According to r²SCAN, ZrScN2 (P4/nmm) has a density of 5.82 g/cm3, a signed distance to the hull of all other phases (positive above) of 13 meV per atom, an E_coh per atom of 6.91 eV/atom and a N(EF) of 0.22 per eV per atom. At the r²SCAN level, SnRa (Cmcm) shows a density of 6.65 g/cm3, a signed distance to the hull of all other phases (positive above) of -54 meV per atom, an E_coh per atom of 3.07 eV/atom and a N(EF) of 0.24 per eV per atom. According to r²SCAN, Zn4Te3O (P-43m) has a density of 5.847 g/cm3, a mean nearest-neighbour distance of 2.289 Å, a cell parameter a of 5.724 Å and a d_avg (Zn site to first-shell neighbours) of 2.078 Å. According to r2SCAN+rVV10, BeZnSb2 (P42/mmc) has a density of 4.93 g/cm3, a signed distance to the hull of all other phases (positive above) of 314 meV per atom, an E_coh per atom of 2.52 eV/atom and a N(EF) of 0.20 per eV per atom. According to r²SCAN, IrLa2Ge2 (C2/m) has a density of 8.40 g/cm3, a signed distance to the hull of all other phases (positive above) of -1 meV per atom, an E_coh per atom of 5.49 eV/atom and a N(EF) of 0.64 per eV per atom. According to r²SCAN, K2NiF4-type Ca2SiO4 has a density of 3.87 g/cm3, a signed distance to the hull of all other phases (positive above) of 157 meV per atom and an E_coh per atom of 6.04 eV/atom. As measured, Ca2SiO4 (phase not stated) has a density of 3.27 g/cm³. According to r²SCAN, BaZrO2 (P4mm) has a density of 5.45 g/cm3, a signed distance to the hull of all other phases (positive above) of 47 meV per atom, an E_coh per atom of 6.30 eV/atom and a N(EF) of 0.17 per eV per atom. According to r2SCAN+rVV10, glassy Ge49Sb9Te21S21 (at.%) (remark: a learned potential made the glass) has a density of 4.906 g/cm3, an elastic modulus of 35.994 GPa, an average coordination number of 3.093, an average nearest-neighbor bond length of 2.547 Å and an E_form of -0.012 eV/atom. At the r²SCAN level, ZrHfO (Pmn2_1) shows a density of 10.17 g/cm3, a signed distance to the hull of all other phases (positive above) of 38 meV per atom, an E_coh per atom of 6.89 eV/atom and a N(EF) of 0.30 per eV per atom. According to r2SCAN+rVV10, Mg3Te2O6Br2 (C2/m) (remark: elastically unstable) has a density of 4.21 g/cm3. According to r²SCAN, BiSrBaCl (Cm) has a density of 5.068 g/cm3, a mean nearest-neighbour distance of 3.349 Å and a mean Bi–neighbor distance (6 nearest neighbors) of 3.369 Å. According to r2SCAN+U, FeRbP2O7 (P2_1/c) has a density of 3.47 g/cm3 and a signed distance to the hull of all other phases (positive above) of -55 meV per atom.